## Al₂GeLa₂S₈ in #36
r2SCAN meta-GGA results
rms atomic displacement of lanthanum per Cartesian direction at 0 K: 0.039 Å
rms atomic displacement of aluminum per Cartesian direction at 0 K: 0.051 Å
rms atomic displacement of germanium per Cartesian direction at 0 K: 0.041 Å
rms atomic displacement of sulfur per Cartesian direction at 0 K: 0.054 Å

## HfPdGa₂ intermetallic in #63
r2SCAN meta-GGA results
unscreened Drude ħω_p: 4.18 eV
minimum principal-axis bare plasma energy ħω_p,min: 3.45 eV
lowest plasmon energy: 14.73 eV
solar absorptance αs (opaque): 46 %
T_lum (film thickness 10 nm): 23 %
hyperbolic bandwidth: 0.00 eV

## H-BLaO₃, p-type transport
HSE06+SOC results
thermoelectric power (TEP) at 600 K with doping of 1e+18 per cubic centimetre: 660 μV/K
thermoelectric power (TEP) at 600 K with doping of 1e+19 per cubic centimetre: 462 μV/K
thermoelectric power (TEP) at 600 K with doping of 1e+20 per cubic centimetre: 268 μV/K
thermoelectric power (TEP) at 600 K with doping of 1e+21 per cubic centimetre: 104 μV/K

## Br₅Ca₆Cl₇ in #38
HSE06 hybrid DFT results
calculated minimum direct band gap: 6.24 eV
calculated band gap including spin-orbit coupling: 6.21 eV